Simulation summary

| compound | space group | theory | result |
|---|---|---|---|
| alpha-Li4Zn(PO4)2 | - | r²SCAN+U | volume of the unit cell 646.2 Å³; number of atoms in the cell 60 |
| PtCo7Ge7Si | Cm | DFT-r2SCAN | unit-cell volume 420.0 Å³; number of atoms in the cell 32 |
| HfTi2SiC4 | P3m1 | DFT-PBEsol | unit cell volume (Z = 1) 102.3 Å³ |
| SrCaSi | Pnma | DFT-r2SCAN | unit cell volume 363.5 Å³; number of atoms in the cell 12 |
| K2Al2As2O7 | P-3m1 | DFT-r2SCAN | conventional cell volume (13 atoms) 211.4 Å³ |
| CoTe5 | P-3m1 | r²SCAN+rVV10 | volume of the conventional unit cell (Z = 1) 162.8 Å³ |
| Li2CoH7 | Imm2 | DFT-r2SCAN | unit-cell volume 139.4 Å³; number of atoms in the cell 20 |
| Nb2O5 | Pmmn | PET-OMAD-S+D3(BJ) (machine-learned potential) | unit cell volume (14 atoms) 192.8 Å³ |
| YIn7N8 | Cmmm | SevenNet-0 (machine-learned potential) | unit cell volume 424.5 Å³; number of formula units Z 2 |
| Fe2NiPdAl4 | R-3m | r²SCAN+rVV10 | cell volume (hexagonal axes, 24 atoms) 299.0 Å³ |
| LiLuS2 | R-3m | TM | cell volume V (hexagonal axes, 12 atoms) 224.7 Å³; volume per atom 18.72 Å³ |
| AlSb | P63/mmc | DFT-HSE06 | unit-cell volume 92.59 Å³; number of atoms in the cell 4 |
| PdSn | R-3m | DFT-PBEsol | volume of the unit cell (hexagonal axes) 111.5 Å³; number of formula units Z 3 |
| CsB2C4N | Amm2 | r²SCAN+rVV10 | unit cell volume (Z = 20) 2334 Å³; volume per atom 14.59 Å³ |
| In2GaAsSb2 | I-4m2 | PET-MAD-S 1.6 (machine-learned potential) | unit cell volume 368.6 Å³; number of atoms in the cell 12 |
| CsRb2Ir3S6 | Cm | DFT-HSE06 | unit-cell volume (24 atoms) 516.3 Å³ |
| Na3Dy4Cu24NiO32 | R-3 | r²SCAN+U | unit-cell volume (hexagonal axes, Z = 6) 4067 Å³ |
| Zr4N2O5 | I4cm | DFT-HSE06 | volume of the unit cell 1040 Å³; number of formula units Z 8 |
| Mg2Cd4ZnS7 | R3m | DFT-r2SCAN | unit cell volume (hexagonal axes) 997.0 Å³; number of atoms in the cell 42 |
| MgNbB4 | P6/mmm | DFT-r2SCAN | unit cell volume (Z = 1) 56.52 Å³ |
| NaAg5As2S8 | Pm | PET-OMAD-S (machine-learned potential) | conventional cell volume 358.6 Å³; number of atoms in the cell 16; volume per atom 22.41 Å³ |
| Fe5Si2B | I4/mcm | DFT-r2SCAN | unit cell volume (Z = 4) 335.7 Å³ |
| Sn2CSi | P-6m2 | DFT-HSE06 | unit cell volume 170.8 Å³; number of formula units Z 2; volume per atom 21.35 Å³ |
| wurtzite GaP | - | GFN1-xTB (tight binding) | volume of the conventional unit cell 90.14 Å³; number of atoms in the cell 4; volume per atom 22.53 Å³ |
| Al6PAs5 | C222 | r²SCAN+D3(BJ)-ATM | cell volume 533.6 Å³; number of formula units Z 2 |
| K6OSI2 | Fm-3m | SCAN+rVV10 | unit cell volume 1382 Å³; number of formula units Z 4; volume per atom 34.54 Å³ |
| Ca2C6Te | P-3m1 | DFT-PBE | unit-cell volume (Z = 1) 133.9 Å³ |
| CaTe3 | Im-3m | DFT-r2SCAN | unit cell volume 264.3 Å³; number of formula units Z 2 |
| Zr3Pd2Pt2As4 | Fmm2 | DFT-HSE06 | unit cell volume (44 atoms) 894.1 Å³ |
| Ba2SrAl2AsP3 | Cm | DFT-PBEsol | cell volume V 464.6 Å³; number of atoms in the cell 18 |
| Rb4AlIn2GaAs4O2 | P1 | DFT-PBEsol | conventional cell volume 357.0 Å³; number of formula units Z 1 |
| Ga5Al2As5Sb2 | R3m | DFT-r2SCAN | unit-cell volume (hexagonal axes, 42 atoms) 1033 Å³ |